First-principles data

crystal	symmetry	method	remark	E_mix (ref. PbSn2Te3 and PbSn2Se3, both Immm) [meV per atom]
PbSn2Te2Se	C2	DFT (r2SCAN)	doubtful: the cells may differ in a second way, such as a distortion that only some of them made, so their differences needn't come from the stated change	8.005